| crystal | symmetry | method | remark | result |
|---|---|---|---|---|
| MoO3 | No. 129 | HSE06 + spin-orbit coupling | - | intrinsic S at 600 K -515 uV/K; intrinsic S at 900 K -354 uV/K |
| Sr3As4 | Fdd2 | r2SCAN + spin-orbit coupling | The undoped crystal's own electrons and holes change the coefficient by 10 μV/K or more up to 10¹⁸ per cm³ at 600 K and up to 10¹⁹ at 900 K, and the second set's often at heavier doping and lower temperature too. Those values, of which some even have their sign reversed, hang on the gap, and on giving electrons and holes the same relaxation time. r2SCAN usually makes a gap too narrow. HSE06 gives these bands a gap of 1.12 eV | intrinsic Seebeck coefficient along the a axis at 600 K -432 uV/K; intrinsic Seebeck coefficient along the a axis at 900 K -297 uV/K; intrinsic Sbb(600 K) -570 uV/K; intrinsic Sbb(900 K) -449 uV/K; Seebeck tensor component Scc at 600 K without doping -256 uV/K; Seebeck tensor component Scc at 900 K without doping -218 uV/K |